DFT results

CrSc2Tl3Se6 (space group C2/m, monoclinic) / r2SCAN+rVV10 shifted to the HSE06 gap / refractive index at long wavelengths: 3.14 / electronic permittivity: 9.89 / refractive index at 589 nm: 3.51 / birefringence at long wavelengths: 0.134 / birefringence at 589 nm: 0.306 / onset of direct absorption at 1 per μm: 1.26 eV
Ag6VF12 (space group R-3), (01-12) surface / r²SCAN / surface energy: 0.3 J/m2